1. Y2Au4Zn5 (Fmmm, No. 69): r2SCAN theoretical VBM–CBM gap 0.00 eV
2. chalcopyrite BeGeP2, phosphorus vacancy, at the allowed chemical potentials that minimize its formation energy: r²SCAN with HSE06 band edges formation energy with the Fermi level at midgap 2.14 eV